DFT results

Within r2SCAN+rVV10, Cs3STe2 [P-62m, #189] is found to have a Te-site Vzz of 85.6 ×10²¹ V/m², an electric field gradient asymmetry η at the tellurium nucleus of 0.00, a S-site Vzz of 27.9 ×10²¹ V/m², an electric field gradient asymmetry η at the sulfur nucleus of 0.00, an abs(CQ) for S of 46.8 MHz and a position of the highest-frequency peak in the sulfur NQR spectrum of 23.4 MHz.
Within r²SCAN, AlCoCuTi [F-43m, #216] (remark: doubtful: a missing or small moment may come from starting with too little spin, or none) is found to have a crystal density of 6.451 g/cm3, a mean nearest-neighbor separation of 2.546 Å and an a-axis lattice constant of 5.879 Å.